{"formula": "V3WSe8", "sg": "Cm", "xc": "r2SCAN+rVV10", "monolayer electron affinity [eV]": 5.48, "overall nucleus-to-nucleus thickness of the 2D sheet [Å]": 3.27, "lattice strain on going from bulk to free-standing monolayer [%]": 0.0, "layer-to-layer distance in the crystal [Å]": 6.42, "minimum interatomic separation between neighbouring layers [Å]": 3.70}
{"formula": "scandium iron germanide (ScFe₃Ge₂)", "sg": "P6/mmm", "xc": "DFT-r2SCAN", "average QTAIM charge of Sc [e]": 1.60, "average QTAIM charge of Fe [e]": -0.08, "average QTAIM charge of Ge [e]": -0.68}
{"formula": "intermetallic VNi₉Sn₂", "sg": "P4/mmm", "xc": "DFT-r2SCAN", "V 3d projected DOS at the Fermi level (states/eV per V atom)": 0.72, "Ni 3d projected DOS at the Fermi level (states/eV per Ni atom)": 0.35, "Sn 5s projected DOS at the Fermi level (states/eV per Sn atom)": 0.006, "Sn 5p projected DOS at the Fermi level (states/eV per Sn atom)": 0.29}
{"formula": "chromium titanium selenide (CrTiSe₃)", "sg": "P2₁/m", "xc": "DFT-r2SCAN", "mean Cr Bader volume [Å3]": 10.9, "mean Ti Bader volume [Å3]": 10.3, "mean Se Bader volume [Å3]": 27.7}
{"formula": "intermetallic K₂ZnPb", "sg": "Cmcm", "xc": "DFT-r2SCAN", "calculated bandgap energy [eV]": 0.37}
{"formula": "zirconium zinc boride (Zr₃ZnB)", "sg": "Cmcm", "xc": "DFT-r2SCAN", "calculated bandgap energy [eV]": 0.00}
{"formula": "hexagonal ZnO(11-20)/stannite Cu₂CdSnTe₄(101)", "xc": "r2SCAN+rVV10 with HSE06 band edges", "band offset VBM(ZnO) − VBM(Cu₂CdSnTe₄) [eV]": -1.60, "band offset CBM(ZnO) − CBM(Cu₂CdSnTe₄) [eV]": 0.41}
{"formula": "InB₄N₅", "sg": "Imm2", "case": "at 3 gigapascals", "xc": "DFT-PBEsol", "remark": "without LO-TO splitting", "highest phonon wavenumber at q = 0 (without LO–TO splitting) [cm^-1]": 1124}